1. KGaTe2 (space group I-42d): LDA (remark: doubtful: the cell is unstable against strain in DFT) elastic constant C11 52.83 GPa, elastic constant C12 22.04 GPa, elastic constant C13 16.10 GPa, elastic constant C33 18.57 GPa, elastic constant C44 8.92 GPa
2. Ca2CuO2F2 (space group I4/mmm): vdW-DF2 (remark: doubtful: the cell is unstable against strain in DFT) elastic constant C11 181.0 GPa, elastic constant C12 59.04 GPa, elastic constant C13 43.31 GPa, elastic constant C33 190.3 GPa, elastic constant C44 -104.2 GPa
3. LiCdAs (space group R-3m): rVV10 (remark: doubtful: the cell is unstable against strain in DFT) elastic constant C11 80.63 GPa, elastic constant C12 19.28 GPa, elastic constant C13 1.55 GPa, elastic constant C33 33.50 GPa, elastic constant C44 -34.71 GPa
4. TlNa2CuO2 (space group I4mm): PET-MAD-S 1.6+D3(BJ) (machine-learned potential) (remark: doubtful: the cell is unstable against strain in DFT) elastic constant C11 81.97 GPa, elastic constant C12 31.88 GPa, elastic constant C13 43.86 GPa, elastic constant C33 90.04 GPa, elastic constant C44 -7.38 GPa